DFT results

CsCl-type HoRh(110)/orthorhombic YCuS<sub>2</sub>(100) interface
functional: r2SCAN+rVV10 with HSE06 band edges
remark: this method failed a lab check: a barrier's change between two metals on one substrate; 4f levels left out
Schottky barrier to the conduction band: 0.61 eV
Schottky barrier to the valence band: 2.04 eV

Hf on an AlN(000-1) substrate
functional: r2SCAN with HSE06 band edges
remark: this method failed its lab check
Schottky barrier to the conduction band: 0.02 eV
Schottky barrier to the valence band: 5.59 eV